DFT results

Crystal; Space group; System; Method; Remark; Result; experiment
Ti2InN; R3m; -; r2SCAN; -; compression modulus 151 GPa; -
triclinic Zn3Mn2Ta4O16; P1; -; r2SCAN+U; -; "elastic stiffness C24 10.7 GPa; elastic stiffness C25 -9.0 GPa; elastic stiffness C26 -14.0 GPa; elastic stiffness C34 14.1 GPa; elastic stiffness C35 -9.0 GPa; elastic stiffness C36 -4.4 GPa"; -
a-Sb-Te-Ge (35 at.% Te and 23 at.% Ge, balance Sb); -; -; r2SCAN+rVV10; "a learned potential made the glass; its conductivities tend to be high"; "k_min(300 K) in the Cahill-Pohl model 0.29 W/m·K; Cahill–Pohl κ_min in the high-temperature limit 0.29 W/m·K; longitudinal sound velocity vl 2.51 km/s; transverse speed of sound 1.39 km/s"; -
Sr3In2P4; Pnnm; -; r2SCAN+rVV10; -; "rate of change of the top mode's frequency with pressure 5.8 cm-1/GPa; Grüneisen parameter of the highest-frequency mode 0.82; smallest Gruneisen parameter of phonon modes at 50 cm-1 and above 0.2; B0 46 GPa"; -
orthorhombic ScTiB4; Immm; -; r2SCAN; -; "magnitude of the Ti quadrupole coupling constant 15.0 MHz; highest Ti NQR frequency 3.20 MHz; electric field gradient Vzz at B 0.49 ×10²¹ V/m²; electric field gradient asymmetry η at the boron nucleus 0.13; magnitude of the B quadrupole coupling constant 0.477 MHz; highest B NQR frequency 0.239 MHz"; -
trigonal Rb3SrNi2F9; P-3m1; -; r2SCAN+U shifted to the HSE06 gap; -; "refractive index extrapolated to infinite wavelength 1.50; high-frequency dielectric constant ε∞ 2.25; refractive index at 589 nm 1.51; birefringence Δn at long wavelengths 0.003; birefringence Δn at 589 nm 0.003; Abbe value 83"; -
orthorhombic TlBr; -; -; r2SCAN and r2SCAN+rVV10; -; ε(0) 20; TlBr (CsCl type, Pm-3m): static permittivity 30.6
monoclinic SbTeSe; C2/m; -; rSCAN; doubtful: it includes the strain energy of another functional's geometry; formation energy from the elements -0.1 eV per atom; -
monoclinic Li2Ni2PdO6; C2/m; -; r2SCAN+U; -; "electric field gradient Vzz at Li -0.098 ×10²¹ V/m²; electric field gradient asymmetry η at the lithium nucleus 0.00; magnitude of the Li quadrupole coupling constant 0.095 MHz; highest Li NQR frequency 0.048 MHz; electric field gradient Vzz at Ni -4.05 ×10²¹ V/m²; electric field gradient asymmetry η at the nickel nucleus 0.28"; -
rhombohedral BiScO3; R3c; (10-10) surface, top layer O, then BiSc, from the bulk band edges; HSE06; -; valence band maximum below the vacuum level 6.4 eV; -
AgPtRhO4; Imma; at 300 K; r2SCAN; -; "median phonon mean free path for heat conduction 14 nm; median group velocity vg of the heat carriers 2.1 km/s; median lifetime of heat-carrying phonons 7.9 ps"; -
triclinic Fe3CuBi2Sb2Te4; P1; m/n superlattice, m = 2, n = 2; HISS; not the ground state; magnetic moment per atom 0.7 μ_B/atom; -
monoclinic Y2CrMnO6; P21/c; (010) surface, 5.6 Å thick; r2SCAN; not the ground state; valence band maximum below the vacuum level 4.6 eV; -
Li2CeAs2; P-3m1; -; r2SCAN; -; average volume per atom 22 A^3/atom; -
orthorhombic PInO3; Pnma; -; SevenNet-l3i5 (machine-learned potential); -; wavenumber of the lowest-lying optical phonon at the Brillouin zone centre (negative if imaginary) 61.85 1/cm; -
wurtzite GaN; P63mc; P(N)–Sn(Ga) center; HSE06; -; magnetic moment (q = +1) 0 Bohr magnetons; -
cubic Sr2MnTaO6; Fm-3m; -; PBEsol+SOC; -; magnetic moment per atom 0.4 μ_B/atom; -
AuGeP; R3m; -; r2SCAN+rVV10; -; calculated bandgap energy 0.8 eV; -
TiCo4Cu3; I4/mmm; on the lattice of TiCo4Al3; PBEsol; -; wavenumber of the lowest-lying optical phonon at the Brillouin zone centre (negative if imaginary) 42.27 1/cm; -
hexagonal RaGdSi4N7; P63mc; -; r2SCAN; -; formation energy from the elements -1.4 eV per atom; -
Mg2Si(110) (Fm-3m)/KAgO(101) (I4/mmm) heterointerface; -; -; r2SCAN+rVV10 with HSE06 band edges; -; "valence band step from the substrate to the film 2.01 eV; conduction band step from the substrate to the film -0.42 eV"; -
rhombohedral CdZn4Se5; R3m; Se(Cd); r2SCAN with HSE06 band edges; -; "E_ZPL (hole capture, initial charge -2) 1.42 eV; lattice reorganization energy λ (h⁺ capture, initial q = -2) 0.40 eV; average phonon energy for hole capture in charge state -2 16 meV; lower bound on the electron–phonon coupling strength (Huang–Rhys S) for hole capture at defect charge -2 25.9; classical hole capture barrier (q = -2) 0.64 eV; peak emission energy Eem for hole capture at charge -2 (if radiative) 1.02 eV"; -
LaNiO2(O2); P-1; (011) surface, ending in O over LaNi, from the bulk band edges; r2SCAN+U; -; valence band maximum below the vacuum level 5.2 eV; -
tetragonal Pd4CuGaAs; P4/mmm; -; HSE06; -; formation energy from the elements -0.6 eV per atom; -
triclinic RbZn2(HPO4)(PO4); P-1; V(O), crystallographic site 2i, (x, y, z) = (0.15, 0.61, 0.88); HSE06; "further charges may be stable; From another starting structure this defect rearranged the whole cell, so a lower form exists, its energies are upper limits, and its levels may be wrong"; "transition level (0/2+) above Ev 2.44 eV; transition level (0/2+) below Ec 3.52 eV"; -
rocksalt PbTe; Fm-3m; (210) surface, top layer PbTe, then PbTe; r2SCAN+rVV10; -; surface energy per unit area 0.4 J/m2; -
rhombohedral EuSnSeTe; R-3m; -; PET-OMat-S (machine-learned potential); -; wavenumber of the lowest-lying optical phonon at the Brillouin zone centre (negative if imaginary) 15.47 1/cm; -
rhombohedral AgTaO3; R3c; -; optB86b-vdW; -; formation energy from the elements -2.1 eV per atom; -
rhombohedral Cu2SnCl6; R-3; -; r2SCAN+rVV10; -; "E_hull 0.0 meV/atom; cohesive energy of the solid 3.14 eV per atom; crystallographic density Dx 3.78 g/cm^3; formation energy per atom including spin-orbit coupling -0.956 eV per atom"; -
orthorhombic Nb4RhIr3; Pmmm; (001) surface, top layer NbIr, then NbIr and NbIr; r2SCAN; -; work function φ 4.6 eV; -
tetragonal FePt2Zn; P4/mmm; (001) biaxial strain, ε = +1.2%; SOGGA; -; mean biaxial stress (tension positive) 3.069 GPa; -
zincblende ZnTe; -; -; r2SCAN+rVV10, corrected for spin-orbit coupling; -; calculated minimum vertical gap between the valence and conduction bands 1.56 eV; band gap 2.26 eV (298 K)